First-principles data

Q: What does BLYP give for NiAuCo2In2 in P3m1?
A: The density of states within about 0.2 eV of the Fermi level is 0.868 states/eV per atom, the spin polarisation near the Fermi level is -43.39 % and the largest spin moment on one atom is 1.056 μB.

Q: What does DFT-PBEsol give for Pt2Si in I4/mmm (at 8 GPa)?
A: The density of states within about 0.2 eV of the Fermi level is 0.248 states/eV per atom, the mean Fermi velocity is 10.38 10⁵ m/s, the Drude plasma energy (mean over directions) is 7.308 eV, the Drude plasma energy (in the basal plane) is 6.125 eV, the Drude plasma energy (along c) is 9.231 eV and the resistivity times mean free path, ρλ (mean over directions) is 10.64 10⁻¹⁶ Ω m².

Q: What does DFT-PBE give for Hf2Au in I4/mmm?
A: The density of states within about 0.2 eV of the Fermi level is 0.367 states/eV per atom and the mean Fermi velocity is 4.873 10⁵ m/s.

Q: What does DFT-PBEsol give for NiAgAl in I4mm?
A: The density of states within about 0.2 eV of the Fermi level is 0.388 states/eV per atom, the mean Fermi velocity is 7.275 10⁵ m/s, the shear modulus (Hill average) is 47.70 GPa, the Young's modulus (Hill average) is 128.7 GPa, the elastic constant C11 is 169.3 GPa and the elastic constant C12 is 142.1 GPa.

Q: What does DFT (r2SCAN) give for the (111) surface of L12 ScAl3 in Pm-3m (14.1 Å film)?
A: The density of states within about 0.2 eV of the Fermi level is 0.371 states/eV per atom.

Task: estimate the DFT (r2SCAN) result for B2 YZn in Pm-3m.
Answer: density of states within about 0.2 eV of the Fermi level 0.903 states/eV per atom, mean Fermi velocity 3.871 10⁵ m/s, Drude plasma energy (mean over directions) 4.541 eV and resistivity times mean free path, ρλ (mean over directions) 11.11 10⁻¹⁶ Ω m²

Task: estimate the DFT-PBE result for rock-salt TiN in Fm-3m (+3.6% [001] uniaxial strain).
Answer: density of states within about 0.2 eV of the Fermi level 0.443 states/eV per atom, mean Fermi velocity 6.741 10⁵ m/s, Drude plasma energy (mean over directions) 7.514 eV, Drude plasma energy (in the basal plane) 7.635 eV, Drude plasma energy (along c) 7.266 eV and resistivity times mean free path, ρλ (mean over directions) 6.102 10⁻¹⁶ Ω m²
Experiment gives unstrained TiN (Fm-3m) a plasma energy of 7 eV.

Task: estimate the DFT-PBEsol result for LaRu2P2 in I4/mmm.
Answer: density of states within about 0.2 eV of the Fermi level 0.498 states/eV per atom, Drude plasma energy (mean over directions) 4.469 eV, Drude plasma energy (in the basal plane) 3.709 eV, Drude plasma energy (along c) 5.692 eV, resistivity times mean free path, ρλ (mean over directions) 13.44 10⁻¹⁶ Ω m² and resistivity times mean free path, ρλ (in the basal plane) 19.76 10⁻¹⁶ Ω m²

Task: estimate the DFT (LDA) result for YPd2Sn in Fm-3m.
Answer: density of states within about 0.2 eV of the Fermi level 0.510 states/eV per atom and mean Fermi velocity 5.090 10⁵ m/s

Q: What does LAK give for hexagonal PtSn (at 2 GPa)?
A: The density of states within about 0.2 eV of the Fermi level is 0.346 states/eV per atom and the mean Fermi velocity is 10.24 10⁵ m/s.

Q: What does DFT-PBE give for hcp Y in P63/mmc?
A: The density of states within about 0.2 eV of the Fermi level is 1.992 states/eV per atom and the mean Fermi velocity is 2.561 10⁵ m/s.

Q: What does DFT-PBEsol give for ScAg2Al in Fm-3m?
A: The density of states within about 0.2 eV of the Fermi level is 0.399 states/eV per atom, the mean Fermi velocity is 6.047 10⁵ m/s, the shear modulus (Hill average) is 32.36 GPa, the Young's modulus (Hill average) is 88.22 GPa, the elastic constant C11 is 124.1 GPa and the elastic constant C12 is 98.80 GPa.

Q: What does DFT-PBE give for Cs2AuScI6 in P4/mmm (on the lattice of Cs2AuAlI6) (remark: doubtful: the k-mesh, or the interpolation on it, may be too coarse)?
A: The density of states within about 0.2 eV of the Fermi level is 0.121 states/eV per atom.

Task: estimate the DFT (r2SCAN) result for beta′-AuZn.
Answer: density of states within about 0.2 eV of the Fermi level 0.222 states/eV per atom, mean Fermi velocity 15.90 10⁵ m/s, Drude plasma energy (mean over directions) 9.725 eV and resistivity times mean free path, ρλ (mean over directions) 8.190 10⁻¹⁶ Ω m²

Task: estimate the SCAN result for δ-TiH2 in Fm-3m (at 1.5 GPa).
Answer: density of states within about 0.2 eV of the Fermi level 0.537 states/eV per atom and mean Fermi velocity 2.006 10⁵ m/s

Task: estimate the PBE+rVV10L result for NaCl-type LaP (at 8 GPa) (remark: doubtful).
Answer: density of states within about 0.2 eV of the Fermi level 0.126 states/eV per atom